- NbMoCu2Al4 (C222): MACE-MPA-0 (machine-learned potential) transverse speed of sound in a polycrystal 3.010 km/s, elastic Debye temperature 409.6 K
- MgCd3Se4 (P-43m): PBEsol transverse speed of sound in a polycrystal 1.738 km/s, elastic Debye temperature 192.6 K
- CaNbSbO6 (Cm): MACE-MPA-0 (machine-learned potential) transverse speed of sound in a polycrystal 3.170 km/s, elastic Debye temperature 430.9 K
- TaGe2 (P4/nmm): HSE06 transverse speed of sound in a polycrystal 3.250 km/s, elastic Debye temperature 417.6 K
- SiGe2 (C2221): r2SCAN transverse speed of sound in a polycrystal 3.550 km/s, elastic Debye temperature 428.9 K
- V3InO6 (R3): PBEsol transverse speed of sound in a polycrystal 3.316 km/s, elastic Debye temperature 508.3 K
- Al2PTaO8 (Cmmm): PBEsol transverse speed of sound in a polycrystal 4.952 km/s, elastic Debye temperature 781.8 K
- Zr4TiPt (Amm2): PET-OMat-S (machine-learned potential) transverse speed of sound in a polycrystal 1.644 km/s, elastic Debye temperature 202.6 K
- CdHgZn2Te3Se (Cm): Stillinger-Weber (force field) transverse speed of sound in a polycrystal 1.806 km/s, elastic Debye temperature 195.1 K